Calculated properties

silver subfluoride (Ag2F) (P-3m1, #164)
functional: the RPA on formation and cohesion (on r2SCAN's orbitals)
energy of formation from the elements within the RPA: -0.71 eV atom⁻¹
atomisation energy per atom within the random phase approximation (RPA): 2.78 eV atom⁻¹
lab value: formation enthalpy -211 kJ/mol (298.15 K)

BaAsSe2 (C2, #5)
functional: r2SCAN+rVV10 and r2SCAN
elastic tensor component C44: 6.0 GPa
elastic tensor component C55: 14.9 GPa
elastic tensor component C66: 2.0 GPa
elastic tensor component C15: -4.7 GPa
elastic tensor component C25: -1.6 GPa
elastic tensor component C35: 3.2 GPa

Ga2Sc7Te2 (Imm2, #44)
functional: DFT-r2SCAN
Sc 3d PDOS per atom integrated over occupied states: 1.9
mean energy of the filled scandium 3d states measured from the Fermi level: -1.51 eV
Ga 4s PDOS per atom integrated over occupied states: 1.3
mean energy of the filled gallium 4s states measured from the Fermi level: -6.52 eV
Ga 4p PDOS per atom integrated over occupied states: 2.9
mean energy of the filled gallium 4p states measured from the Fermi level: -1.83 eV

AuK2P (Cmcm, #63)
functional: r2SCAN+SOC
remark: The undoped crystal's own electrons and holes change the coefficient by 10 μV/K or more up to 10¹⁹ per cm³ at 900 K, and the second set's often at heavier doping and lower temperature too. Those values hang on the gap, and on giving electrons and holes the same relaxation time. r2SCAN usually makes a gap too narrow. HSE06 gives these bands a gap of 1.41 eV
Seebeck coefficient at zero doping and T = 600 K: -743 μV K⁻¹
Seebeck coefficient at zero doping and T = 900 K: -523 μV K⁻¹

SnCoF7 (P-1, #2)
functional: r2SCAN+U+rVV10
maximum local magnetic moment: 3.11 μB
magnetization: 0.00 T
ferromagnetic stabilization energy relative to the lowest competing magnetic order: -92 meV per magnetic atom

NiS2C2N2 (C2/m, #12)
functional: r2SCAN+rVV10
Ni root mean square displacement (1D RMSD) at 0 K: 0.047 Å
C root mean square displacement (1D RMSD) at 0 K: 0.063 Å
N root mean square displacement (1D RMSD) at 0 K: 0.067 Å
S root mean square displacement (1D RMSD) at 0 K: 0.055 Å

BiEu2SrNa3Sb2 (Amm2, #38)
functional: r2SCAN+rVV10
magnetic moment: 0.00 μB/atom

In2Ru3Y12 (I4/mmm, #139)
functional: DFT-r2SCAN
EFG tensor eigenvalue Vzz for In: -13.4 ×10²¹ V/m²
In quadrupolar asymmetry parameter ηQ: 0.04
magnitude of CQ(In): 250 MHz
highest nuclear quadrupole resonance frequency of indium: 41.7 MHz

CaSrTeSe (R3m, #160), at a temperature of 600 K
functional: r2SCAN+rVV10
cubic anharmonic force as a percentage of the harmonic force at classical thermal displacements: 27
100 × τ_4ph⁻¹/τ_total⁻¹ for heat-carrying modes: 17
percent of lattice heat conduction due to interband phonon tunneling: 5

AlCr4GeC2 (P-6m2, #187)
functional: DFT-PBEsol
cell volume per atom: 10.8 A^3/atom

Mg2Ge (P-62m, #189)
functional: DFT (LDA)
cell volume per atom: 19.4 A^3/atom

ZnMgO2 (I-42d, #122)
functional: DFT-r2SCAN
u_rms,∥c(Mg, 298 K): 0.082 Å
rms thermal displacement of Mg atoms normal to the c axis at 298 K: 0.081 Å
u_rms,∥c(Zn, 298 K): 0.086 Å
rms thermal displacement of Zn atoms normal to the c axis at 298 K: 0.083 Å
u_rms,∥c(O, 298 K): 0.084 Å
rms thermal displacement of O atoms normal to the c axis at 298 K: 0.082 Å